DFT results

H-terminated diamond(001)/CuSe<sub>2</sub> interface | r2SCAN | interfacial energy 0.34 J/m^2
Pd<sub>6</sub>PtIn<sub>2</sub> [#69] | r2SCAN | interband ε<sub>2</sub> at 3 eV 9.3 | interband ε<sub>2</sub> at 5 eV 5.9
HfZrCr<sub>4</sub> [#216], double counting: fixed, bands: pbesol, kelvin: 600 | PBEsol+DMFT at 600 K with a fixed double counting | magnetic-ion contribution to the states at the poorer edge of the DMFT gap (0 if there is no gap or a wide band sets it) 0.00 %
YCr<sub>4</sub>Al<sub>8</sub> [#139] | r2SCAN | magnetic moment per atom 0.0 μB per atom
La<sub>5</sub>Fe<sub>2</sub>B<sub>6</sub> [#166] | r2SCAN | La 5d projected DOS at the Fermi level (states/eV per La atom) 0.54 | La 4f projected DOS at the Fermi level (states/eV per La atom) 0.081 | Fe 3d projected DOS at the Fermi level (states/eV per Fe atom) 0.64 | B 2p projected DOS at the Fermi level (states/eV per B atom) 0.076
SiGeS4 [I-4], 1 + 1 superlattice | PBEsol (remark: doubtful) | reciprocal of the direction-averaged inverse hole effective mass 1.103 m0
NbV<sub>2</sub>S<sub>3</sub> [#155] | TM | ΔH<sub>f</sub> -1.0 eV/atom
IrNiRhAl<sub>4</sub> [#38] | r2SCAN | density of electronic states g(E) within roughly 0.4 eV on either side of the Fermi level 0.370 states/eV per atom